Formula  Space group  Functional  Result
schreibersite (triiron phosphide)  -  revPBE+D3  conventional cell volume 341.8 Å³; number of atoms in the cell 32
Cs2Ir5O10  C2/m  r2SCAN meta-GGA  conventional cell volume (Z = 4) 1185 Å³
Hf1 Mo3 O12 Tl2  R32, no. 155  r2SCAN+U  conventional cell volume (hexagonal axes) 855.9 Å³; number of atoms in the cell 54
Ni2 Ta1 Zn1  P4/mmm, no. 123  SevenNet-l3i5 (machine-learned potential)  volume of the conventional unit cell 52.26 Å³; number of formula units Z 1; volume per atom 13.06 Å³
As2 Ga4 N1 P1  P-4m2, no. 115  GFN1-xTB (tight binding)  unit cell volume 163.0 Å³; number of atoms in the cell 8
Nb1 S4  I4/mcm, no. 140  HSEsol  unit-cell volume 431.4 Å³; number of atoms in the cell 20
MoPt2Ag  P4/mmm  PET-MAD-S 1.6 (machine-learned potential)  cell volume V 62.73 Å³; number of atoms in the cell 4
HfIr2Cu  P4/mmm  LAK  unit cell volume 61.12 Å³; number of formula units Z 1